DFT results

r²SCAN+U run on La3VO6 (Cmc21), (100) surface, ending in half a plane of O over La, half a plane of O and LaVO2 finished: displacement of surface oxygen atoms away from the middle of the slab = -1.16 Å
r²SCAN run on Th3N4 (10-11) surface (No. 166), outermost layer N, subsurface Th finished: displacement of surface nitrogen atoms away from the middle of the slab = -0.84 Å